According to r2SCAN, hexagonal Ge1 P2 Ru3 Sc3 in P-62m, hexagonal has an E above hull of 0.0 meV/atom, a crystal binding energy relative to isolated atoms of 5.79 eV/atom, a D(E_F) of 0.27 per eV per atom, a bare Sommerfeld coefficient of 5.85 mJ/(mol K²) and a crystal density of 6.87 g/cm³. At the r2SCAN level, tetragonal Cu3 Mn1 Pt4 in I4/mmm, tetragonal shows an E above hull of 7 meV/atom, a crystal binding energy relative to isolated atoms of 5.04 eV/atom, a D(E_F) of 0.41 per eV per atom, a bare Sommerfeld coefficient of 7.84 mJ/(mol K²), a crystal density of 15.48 g/cm³ and a formation energy per atom including spin-orbit coupling of -0.313 eV/atom. When W2C (hexagonal close-packed, P63/mmc) is measured, the density is 17.2 g/cm³ (given as specific gravity). When W2C (hexagonal) is measured, the cohesive energy is 8.44 eV per atom (atomization energy from thermochemical data at 298 K). When W2C (phase not stated) is measured, the formation enthalpy is -6.3 kcal/mol (298 K, combustion calorimetry). At the r2SCAN level, epsilon-W₂C shows an E above hull of 127 meV/atom, a crystal binding energy relative to isolated atoms of 7.84 eV/atom, a D(E_F) of 0.54 per eV per atom, a bare Sommerfeld coefficient of 3.84 mJ/(mol K²), a crystal density of 16.85 g/cm³ and a formation energy per atom including spin-orbit coupling of 0.030 eV/atom. At the r2SCAN level, tetragonal Au1 In4 Ti5 in P4/mmm, tetragonal shows an E above hull of 18 meV/atom, a crystal binding energy relative to isolated atoms of 3.94 eV/atom, a D(E_F) of 0.58 per eV per atom, a bare Sommerfeld coefficient of 13.6 mJ/(mol K²), a crystal density of 7.99 g/cm³ and a formation energy per atom including spin-orbit coupling of -0.312 eV/atom.